Mn2FeWO6 (space group P1)
functional: r²SCAN+U
elastic constant (C45): -5.9 GPa
elastic constant (C46): -6.2 GPa
elastic constant (C56): 7.1 GPa

orthorhombic LiCaBO3 (space group Pbca, no. 61)
functional: DFT-r2SCAN
elastic constant (C44): 64.0 GPa
elastic constant (C55): 29.7 GPa
elastic constant (C66): 44.9 GPa

tetragonal Ca2MnO4 (space group I4/mmm, no. 139)
functional: r²SCAN+U
elastic constant (C11): 312 GPa
elastic constant (C12): 71.0 GPa
elastic constant (C13): 89.5 GPa
elastic constant (C33): 303 GPa
elastic constant (C44): 91.3 GPa
elastic constant (C66): 89.5 GPa

orthorhombic NbCoRhPt (space group Pmmm, no. 47)
functional: DFT-r2SCAN
elastic constant (C44): 147 GPa
elastic constant (C55): 194 GPa
elastic constant (C66): 140 GPa

monoclinic SiCH2Cl3 (space group P2_1/c, no. 14)
functional: r²SCAN+rVV10
elastic constant (C46): 1.0 GPa

triclinic KVHBP2O9 (space group P-1, no. 2)
functional: r²SCAN+U
elastic constant (C11): 144 GPa
elastic constant (C12): 39.4 GPa
elastic constant (C13): 46.8 GPa
elastic constant (C22): 80.3 GPa
elastic constant (C23): 56.9 GPa
elastic constant (C33): 141 GPa

tetragonal Sc2V3Si4 (space group P4_12_12, no. 92)
functional: DFT-r2SCAN
elastic constant (C11): 278 GPa
elastic constant (C12): 87.9 GPa
elastic constant (C13): 64.7 GPa
elastic constant (C33): 325 GPa
elastic constant (C44): 105 GPa
elastic constant (C66): 132 GPa

tetragonal YPd5P (space group P4/mmm, no. 123)
functional: DFT-r2SCAN
elastic constant (C11): 214 GPa
elastic constant (C12): 151 GPa
elastic constant (C13): 104 GPa
elastic constant (C33): 242 GPa
elastic constant (C44): 34.6 GPa
elastic constant (C66): 78.6 GPa